DFT results

La2Pd3Si5 (space group No. 72) by r²SCAN -> reflectance at a wavelength of 450 nm 47 %, reflectance at a wavelength of 550 nm 49 %, reflectance at a wavelength of 633 nm 50 %, reflectance at a wavelength of 650 nm 50 %
YTh2P3 (space group No. 71) by r²SCAN -> reflectance at a wavelength of 450 nm 31 %, reflectance at a wavelength of 550 nm 25 %, reflectance at a wavelength of 633 nm 20 %, reflectance at a wavelength of 650 nm 18 %
SrNi2GeP (space group No. 107) by r²SCAN -> reflectance at a wavelength of 450 nm 33 %, reflectance at a wavelength of 550 nm 50 %, reflectance at a wavelength of 633 nm 58 %, reflectance at a wavelength of 650 nm 58 %
SmNiIn (space group No. 189) by r²SCAN -> reflectance at a wavelength of 450 nm 53 %, reflectance at a wavelength of 550 nm 58 %, reflectance at a wavelength of 633 nm 54 %, reflectance at a wavelength of 650 nm 53 %
YTiAsO (space group No. 129) by r²SCAN -> reflectance at a wavelength of 450 nm 33 %, reflectance at a wavelength of 550 nm 27 %, reflectance at a wavelength of 633 nm 25 %, reflectance at a wavelength of 650 nm 25 %
NdRhSi3 (space group No. 107) by r²SCAN -> reflectance at a wavelength of 450 nm 51 %, reflectance at a wavelength of 550 nm 55 %, reflectance at a wavelength of 633 nm 56 %, reflectance at a wavelength of 650 nm 56 %
Ca2Cu4AlSi3 (space group No. 115) by r²SCAN -> reflectance at a wavelength of 450 nm 39 %, reflectance at a wavelength of 550 nm 46 %, reflectance at a wavelength of 633 nm 53 %, reflectance at a wavelength of 650 nm 55 %
PrPdSn (space group No. 62) by r²SCAN -> reflectance at a wavelength of 450 nm 39 %, reflectance at a wavelength of 550 nm 42 %, reflectance at a wavelength of 633 nm 44 %, reflectance at a wavelength of 650 nm 44 %